Computed values

At the r2SCAN+rVV10 level, Fm-3m RbCl(110) on R-3m RbHoSe2(10-14) shows a work of separation (WoS) of 0.326 J/m², a minimum distance across the interface d_min of 2.86 Å and an interfacial dipole shift of -0.770 eV.

According to r2SCAN+rVV10, the tetragonal NiF₂ (100)/tetragonal ZnF₂ (100) interface has a work of separation (WoS) of 1.84 J/m², a minimum distance across the interface d_min of 1.98 Å and an interfacial dipole shift of 0.217 eV.

At the r2SCAN+rVV10 level, the orthorhombic Fe₃Al₂Si₄ (010)/fcc Th (110) interface shows a work of separation (WoS) of 3.37 J/m², a minimum distance across the interface d_min of 2.81 Å and a contact potential difference Φ(Fe₃Al₂Si₄) − Φ(Th) of 0.685 eV.

At the r2SCAN+rVV10 level, the bcc Na (100)/L10 MnPt (001) interface shows a work of separation (WoS) of 1.95 J/m², a minimum distance across the interface d_min of 2.87 Å and a contact potential difference Φ(Na) − Φ(MnPt) of -2.49 eV.

At the r2SCAN+rVV10 level, P63/mmc NbSe2(0001) on P-3c1 Mg4Nb2O9(0001) (remark: this method failed a lab check: work of separation) shows a work of separation (WoS) of 0.447 J/m².

According to r2SCAN+rVV10, Pnnm CrB4(001) on Pnma NdBO3(011) (remark: this method failed a lab check: work of separation) has a work of separation (WoS) of 1.02 J/m².

According to r2SCAN+rVV10, the cubic VN (100)/tetragonal SrHCl (001) interface (remark: this method failed a lab check: work of separation) has a work of separation (WoS) of 0.426 J/m².

At the r2SCAN+rVV10 level, Pnma YAlO3(001) on Fm-3m BaF2(110) shows a work of separation (WoS) of 0.923 J/m², a minimum distance across the interface d_min of 1.83 Å and an interfacial dipole shift of 2.59 eV.

At the r2SCAN+rVV10 level, the monoclinic As₂Te₃ (001)/rhombohedral Bi₂Se₃ (0001) interface shows a work of separation (WoS) of 0.278 J/m² and a minimum distance across the interface d_min of 3.21 Å.

At the r2SCAN+rVV10 level, I-42d CdGeAs2(110) on I-42d CdSnP2(110) shows an interfacial separation energy per unit area of 1.53 J/m², a closest atomic contact across the interface of 2.34 Å and a potential step due to the interface dipole of -0.08 eV.

According to r2SCAN+rVV10, the Ir (001)/Pt₂Si (100) interface has an interfacial cleavage energy of 4.11 J/m², a metal–substrate work of adhesion Wa (not exceeding 2σ_metal) of 4.11 J/m², a contact angle of 81 degrees and a vertical distance across the interface of 2.10 Å.

At the r2SCAN+rVV10 level, the tetragonal Ba₂PbO₄ (001)/rhombohedral KPrS₂ (101̄4) interface shows a work of separation (WoS) of 1.21 J/m², a minimum distance across the interface d_min of 2.39 Å and an interfacial dipole shift of -1.85 eV.

At the r2SCAN+rVV10 level, the TaN (112̄0) (P6̄m2)/cubic CoSi₂ (111) interface shows a work of separation (WoS) of 3.13 J/m², a minimum distance across the interface d_min of 1.83 Å and a contact potential difference Φ(TaN) − Φ(CoSi₂) of -0.60 eV.

At the r2SCAN+rVV10 level, the orthorhombic SrCaGe (001)/wurtzite-derived Mg₂PN₃ (100) interface shows a work of separation (WoS) of 0.91 J/m², a minimum distance across the interface d_min of 2.45 Å and an interfacial dipole shift of 0.60 eV.

At the r2SCAN+rVV10 level, the cubic BaF₂ (111)/trigonal Mg₄Ta₂O₉ (0001) interface shows a work of separation (WoS) of 0.811 J/m², a minimum distance across the interface d_min of 1.95 Å and an interfacial dipole shift of 0.0349 eV.

According to r2SCAN+rVV10, the cubic Nb₃Al₂C (100)/cubic CaTe (100) interface (remark: this method failed a lab check: work of separation) has a work of separation (WoS) of 1.18 J/m².

At the r2SCAN+rVV10 level, the monoclinic ZrS₃ (001)/monoclinic HfS₃ (001) interface shows a work of separation (WoS) of 0.346 J/m², a minimum distance across the interface d_min of 3.61 Å and an interfacial dipole shift of 0.00788 eV.

According to r2SCAN+rVV10, the hexagonal BaAgP (0001)/cubic GaAs (111)B interface has a work of separation (WoS) of 1.41 J/m², a minimum distance across the interface d_min of 2.28 Å and an interfacial dipole shift of -3.06 eV.

At the r2SCAN+rVV10 level, P-4m2 CdZnTe2(100) [zincblende (110)] on Pnma GeSe(001) shows a work of separation (WoS) of 0.269 J/m², a minimum distance across the interface d_min of 2.66 Å and an interfacial dipole shift of 0.0477 eV.

At the r2SCAN+rVV10 level, Fm-3m ScB12(100) on Pcca BiGaO3(001) (remark: this method failed a lab check: work of separation) shows a work of separation (WoS) of 1.74 J/m².

According to r2SCAN+rVV10, the cubic MgAg (110)/perovskite LaLuO₃ (100) interface (remark: this method failed a lab check: work of separation) has a work of separation (WoS) of 1.26 J/m².

According to r2SCAN+rVV10, Fd-3m HfW2(110) on F-43m GaN(110) (remark: this method failed a lab check: work of separation) has a work of separation (WoS) of 3.86 J/m².

According to r2SCAN+rVV10, the half-Heusler LiZnP (110)/cubic Si (100) interface, lattice match 4 has a work of separation (WoS) of 1.49 J/m², a minimum distance across the interface d_min of 2.29 Å and an interfacial dipole shift of -1.07 eV.

According to r2SCAN+rVV10, the cubic YP (100)/fcc Pt (100) interface, lattice match 3 has a work of separation (WoS) of 3.12 J/m², a minimum distance across the interface d_min of 2.30 Å and a contact potential difference Φ(YP) − Φ(Pt) of -1.81 eV.